NdCdGa in P-62m; DFT-HSE06; intrinsic Seebeck coefficient at room temperature with DOS scattering 1 μV/K; intrinsic Seebeck coefficient at 600 K with DOS scattering -2 μV/K; intrinsic Seebeck coefficient at 900 K with DOS scattering -4 μV/K
Cu7Ag in #225, lattice parameters set to Pd7Ag values; DFT-PBEsol; computed band gap 0.00 eV